* magnesium cadmium zinc oxide MgCdZnO3 in P3m1, trigonal, -0.5% (0001) biaxial strain: PBEsol+U calculated smallest valence-to-conduction band gap at the same k-point 0.546 eV
* titanium chromium nitride Ti5CrN6 in C2/m, monoclinic, Hf-for-Ti substitution (Hf(Ti)) (site 3 of 3), substituted fraction x = 1/15: PBEsol (remark: not the ground state) substitution energy E_sub 0.34 eV
* L12 Cu3Au in Pm-3m: vdW-DF3-opt2 elastic stiffness constant C33 189 GPa, elastic stiffness constant C44 68.2 GPa, elastic stiffness constant C66 68.2 GPa; vs experimental value: C44 66.3 GPa (fcc, single crystal, ordered)
* Rb2K2ZnAs2 in R-3m: r2SCAN+rVV10 energy offset between the first and second valence bands 0.18 eV
* Heusler GeLiPd2 in Fm-3m, cubic: r²SCAN ratio of absorption cross-section to particle volume for a small sphere suspended in water at wavelengths of 400 to 700 nm 35 μm²/μm³, ratio of absorption cross-section to particle volume for a small sphere suspended in water at wavelengths of 700 to 1350 nm 3.2 μm²/μm³
* RbLiCdS2 in C2/m, (010) surface, 4.2 Å film: HISS surface electron affinity χ 1.99 eV
* ScMg2Cu intermetallic in Cmcm, orthorhombic: r²SCAN V/N 19.6 Å3/atom
* Pm-3m Rb3AuO(110) on Fm-3m CaTe(100): r2SCAN+rVV10 work of separation (WoS) 0.22 J m-2, closest atomic contact across the interface 3.51 Å, interface dipole potential step ΔV -1.30 eV
* F2K5O4Sb in Amm2, orthorhombic: HSE06 calculated minimum vertical gap between the valence and conduction bands 4.82 eV, calculated band gap in the presence of spin-orbit coupling 4.83 eV, calculated lowest direct energy gap with spin–orbit effects 4.83 eV
* ordered ZnTe0.125Se0.875 in F-43m, cubic, tellurium 3d core state, reference: NiTe2, in space group 164: r²SCAN binding energy relative to the valence band maximum 571.89 eV, core-level binding energy shift -0.73 eV, initial-state shift -1.90 eV, BE shift due to core-hole screening 1.17 eV
* AsHSr in P21/m, monoclinic, +1.6% biaxial strain parallel to (010), zero out-of-plane strain: PET-OMAD-S (machine-learned potential) minimum optical phonon frequency ω_min at the Γ point (imaginary modes negative) 56.62 1/cm
* rubidium lithium palladium chloride RbLiPdCl6 in P312, trigonal: r2SCAN+rVV10 minimum palladium–chlorine bond distance d_min 2.33 Å, minimum lithium–chlorine bond distance d_min 2.50 Å, minimum rubidium–chlorine bond distance d_min 3.23 Å